Formula, Space group, Case, Method, Mean strain normal to the load axis [%]
Nb2Ta6Sc, #164, uniaxial strain ε = -1% along [11-20], r2SCAN meta-GGA, 0.387
MgZnSe2, P3m1, +1.5% uniaxial strain along [0001], r2SCAN meta-GGA, -0.387
FePdOTe, #129, uniaxial strain ε = -1.5% along [110], DFT (PBEsol), 0.441
Ti4SnSiC2, P-6m2, +0.5% uniaxial strain along [11-20], r2SCAN meta-GGA, -0.111